DFT results

r2SCAN meta-GGA run on Ce5Mg41 (I4/m, no. 87) finished: ΔHf = -0.1 eV atom⁻¹
PET-OMat-S (machine-learned potential) run on Pd7SnP2 (Fmmm), (110) surface, 5.9 Å film finished: γ_surf = 1.0 J m-2
r2SCAN meta-GGA run on LiScSe2 (R-3m, no. 166) finished: mean atomic volume = 21 Å³ per atom
r2SCAN meta-GGA run on Ca3Ni4Sn4 (I-43m, no. 217) finished: theoretical density = 5.99 g/cm3
HSE06 hybrid DFT run on NaSrHgBi (F-43m) finished: ΔHf = -0.7 eV atom⁻¹
r2SCAN meta-GGA run on Ca2LaMg9 (R-3m, no. 166) finished: modulus of rigidity (G) = 22.7 GPa, Young's modulus of elasticity = 56.0 GPa, ν = 0.24, theoretical density = 2.22 g/cm3, bulk modulus −V(∂P/∂V) = 35.3 GPa, universal elastic anisotropy (AU) = 0.20
r2SCAN+rVV10 run on C18H10FeN6Ni (Pnnm, no. 58) finished: stiffness matrix element C11 = 55.1 GPa, stiffness matrix element C12 = 3.4 GPa, stiffness matrix element C13 = 48.5 GPa, stiffness matrix element C22 = 38.8 GPa, stiffness matrix element C23 = -0.3 GPa, stiffness matrix element C33 = 74.1 GPa
M06-SX run on C7H5NO5 (P-1, no. 2) finished: calculated energy band gap = 3.9 eV